Computed values

Q: What does BEEF-vdW give for Cd2Ca2SiGe in Imma, #74 (remark: doubtful: it includes the strain energy of another functional's geometry)?
A: The mixing energy relative to CaCdGe and CaCdSi in the P4/nmm structure is 0.836 meV/atom.